r2SCAN meta-GGA run on SnPbMg2Rb4 (space group Amm2, orthorhombic) finished: electron effective mass m* = 0.14 m_e
r²SCAN+U run on Zn2CrWO6 (space group P21/c) finished: electron effective mass m* = 1.00 m_e
HSE06+D3(BJ) run on C2H5N3O3 (space group Cc, monoclinic), at 1 GPa finished: electron effective mass m* = 2.04 m_e
r2SCAN meta-GGA run on Ag6Se2S (space group P42/mnm, tetragonal) finished: electron effective mass m* = 0.20 m_e
SCAN+rVV10 run on Al5GaP5As (space group Pmm2) finished: electron effective mass m* = 0.32 m_e
HISS run on Ga5InTe4S2 (space group Cm, monoclinic), two-dimensional structure, 1 layer finished: electron effective mass m* = 0.32 m_e
r²SCAN+D4 run on Ga4BAs5 (space group R3m) (remark: doubtful: the gap is so narrow that the bands may be inverted) finished: electron effective mass m* = 0.09 m_e
r²SCAN+rVV10 run on PbIn2NpBr8 (space group P2/m) finished: electron effective mass m* = 9.00 m_e